When Al8Pd3Ca3 (C2/m) is calculated with r2SCAN meta-GGA, the bare conduction-electron plasma energy E_p is 3.42 eV, the smallest eigenvalue of the unscreened plasma frequency tensor is 2.25 eV, the first (lowest) plasmon energy is 14.11 eV, the plasmonic figure of merit −ε′/ε″ at 633 nm is 0.25, the solar absorptance of an opaque sample is 38 % and the visible transmittance T_vis at a film thickness of 10 nm is 22 %. When Hf3PdZn2 (P4mm) is calculated with r2SCAN meta-GGA, the bare conduction-electron plasma energy E_p is 2.85 eV, the smallest eigenvalue of the unscreened plasma frequency tensor is 1.52 eV, the first (lowest) plasmon energy is 15.43 eV, the solar absorptance of an opaque sample is 46 %, the visible transmittance T_vis at a film thickness of 10 nm is 21 % and the hyperbolic bandwidth is 0.00 eV. We ran r2SCAN meta-GGA on Rh4ZnSi2 (P4/mmm) and found that its bare conduction-electron plasma energy E_p is 6.23 eV, its first (lowest) plasmon energy is 20.90 eV, its plasmonic figure of merit −ε′/ε″ at 633 nm is 0.10, its solar absorptance of an opaque sample is 41 %, its visible transmittance T_vis at a film thickness of 10 nm is 29 % and its hyperbolic bandwidth is 0.00 eV. We ran r2SCAN meta-GGA on PdNbB (Cmcm) and found that its bare conduction-electron plasma energy E_p is 4.57 eV, its smallest eigenvalue of the unscreened plasma frequency tensor is 2.93 eV, its first (lowest) plasmon energy is 18.21 eV, its solar absorptance of an opaque sample is 42 %, its visible transmittance T_vis at a film thickness of 10 nm is 17 % and its hyperbolic bandwidth is 0.00 eV. When Sc5Se7 (C2/m) is calculated with r2SCAN meta-GGA, the bare conduction-electron plasma energy E_p is 1.89 eV, the smallest eigenvalue of the unscreened plasma frequency tensor is 0.81 eV, the first (lowest) plasmon energy is 18.58 eV, the solar absorptance of an opaque sample is 71 %, the visible transmittance T_vis at a film thickness of 10 nm is 62 % and the hyperbolic bandwidth is 0.17 eV. When Yb2O2Se (P-3m1) is calculated with r2SCAN meta-GGA, the bare conduction-electron plasma energy E_p is 1.70 eV, the smallest eigenvalue of the unscreened plasma frequency tensor is 0.87 eV, the first (lowest) plasmon energy is 1.34 eV, the photon-energy span of the clear window above the plasmon is 0.00 eV, the solar absorptance of an opaque sample is 81 % and the visible transmittance T_vis at a film thickness of 10 nm is 87 %. When VHfN (P4/nmm) is calculated with r2SCAN meta-GGA, the bare conduction-electron plasma energy E_p is 4.75 eV, the smallest eigenvalue of the unscreened plasma frequency tensor is 4.64 eV, the first (lowest) plasmon energy is 18.65 eV, the solar absorptance of an opaque sample is 47 %, the visible transmittance T_vis at a film thickness of 10 nm is 34 % and the hyperbolic bandwidth is 0.00 eV. We ran r2SCAN meta-GGA on Hf4PdAl (I422) and found that its bare conduction-electron plasma energy E_p is 2.61 eV, its smallest eigenvalue of the unscreened plasma frequency tensor is 2.06 eV, its first (lowest) plasmon energy is 7.20 eV, its plasmonic figure of merit −ε′/ε″ at 633 nm is 0.49, its solar absorptance of an opaque sample is 37 % and its visible transmittance T_vis at a film thickness of 10 nm is 29 %.